DFT results

formula, space group, case, functional, remark, result
orthorhombic Mg2SiO4(101) on top of trigonal PtS2(0001), -, -, r²SCAN+rVV10, -, work of separation (WoS) 0.49 J/m²; shortest interatomic distance across the interface 2.66 Å; interface dipole barrier -0.34 eV
SrCuAgSi2, #119, -, r2SCAN, -, volume-specific absorption cross-section σ_abs/V of a small sphere in H₂O (400–700 nm) 19 μm²/μm³; volume-specific absorption cross-section σ_abs/V of a small sphere in H₂O (700–1350 nm) 11 μm²/μm³
C3H5KO4, #14, -, r²SCAN+rVV10, -, O 2p orbital occupancy per atom 4.8; barycentre of the filled part of the O 2p band referenced to the valence band edge E_v -2.89 eV
Cd4SeS3, #160, -, r2SCAN, signs depend on the cell's orientation, frequency-doubling coefficient d33 22.5 pm/V; frequency-doubling coefficient d22 14.9 pm/V; frequency-doubling coefficient d31 -9.10 pm/V
CoNi2Pt4Cu, P4mm, -, r2SCAN, -, μ_0M_s 0.58 T; spin polarization at the Fermi level -58 %
Ge2PtSe5S, #8, -, r²SCAN-L, doubtful: it includes the strain energy of another functional's geometry, mixing enthalpy with respect to C2/m Ge2PtS6 and C2/m Ge2PtSe6 9.161 meV per atom
SrCaCu2F8, #82, -, r2SCAN, -, C16 12.3 GPa
Ba3Ta2S8, P2/m, -, r²SCAN+rVV10, -, first-order pressure coefficient of the electronic gap -67.0 meV/GPa; calculated band-gap deformation potential dE_g/d ln V 3.17 eV; calculated V(∂E_g^dir/∂V) 2.63 eV; incompressibility K 47.2 GPa
hexagonal Pd2Si(11-21) on top of rhombohedral Ba3As2O8(0001), -, -, r²SCAN+rVV10, this method failed a lab check: work of separation, work of separation (WoS) 0.61 J/m²
B2NP, #160, -0.75% (0001) biaxial strain, r2SCAN, -, calculated band gap E_g 0.34 eV
AuAlS2, #122, -, TASK, -, directional harmonic mean hole mass ⟨1/m_h*⟩⁻¹ 1.127 mₑ
CdZn3Se3Te, #8, uniaxial [001] strain of +3%, PBEsol, -, lowest q = 0 optical phonon frequency ν_opt (minus sign if imaginary) 29.37 1/cm
MoCr4Ga, #216, -, r2SCAN, -, lightness (L*) 83; a* value -4; CIE b* 0.00; C*_ab 4
LaEu2TaO6, #12, -, r2SCAN, -, conduction-band effective mass 0.75 mₑ
BaCa2Ag3, #123, -, r2SCAN, "metallic, and in good metals electrons carry most of the heat", "bulk/shear modulus ratio 2.25; longitudinal speed of sound 3.21 km/s; transverse sound velocity 1.70 km/s; average speed of sound 1.90 km/s; Debye temperature 187 K; κ_ph,min 0.40 W/mK"
HfRu2Ti, P4/mmm, -, HSE06, doubtful, mean Fermi speed 7.607 10⁵ m/s
CsIO3, #160, Li_i center, the study of a defect in DD-RSH-CAM (with r²SCAN's lattice and size correction), -, donor level below the CBM (DD-RSH-CAM) 1.77 eV; acceptor charge transition level (CTL) of the defect above E_V in DD-RSH-CAM 4.53 eV; deepest defect level from the nearest band edge (DD-RSH-CAM) 1.77 eV
CaCrO3, #2, -, r²SCAN+U shifted to the HSE06 gap, -, refractive index at 589 nm at 55° to the c axis 2.10; refractive index at 589 nm in a direction 12° from the b axis 2.41; principal refractive index at 589 nm (33° from a) 2.65
P6/mmm YGa2(10-11) on F-43m CdTe(110), -, -, r²SCAN+rVV10, -, shortest interatomic distance across the interface 2.59 Å; interface dipole barrier -0.13 eV
Sb(0001) coating on rhombohedral trifluoride-type AlF3(11−20), -, -, r²SCAN+rVV10 with HSE06 band edges, -, barrier height Φ_Bn 1.93 eV
Ba6RhPd2Pt, R3, -, r2SCAN, -, mean atomic volume 38.8 Å^3/atom
C4H15B11Br6Sn, #2, -, r²SCAN+rVV10, -, enthalpy of formation -0.33 eV per atom
tetragonal BaCu2O2(100) on top of hexagonal WSe2(0001), -, -, r²SCAN+rVV10, -, work of separation (WoS) 0.529 J/m²; shortest interatomic distance across the interface 2.44 Å; interface dipole barrier -0.428 eV
Pt4Au5, I4/mmm, (411) surface, r²SCAN+rVV10, -, work function φ 5.49 eV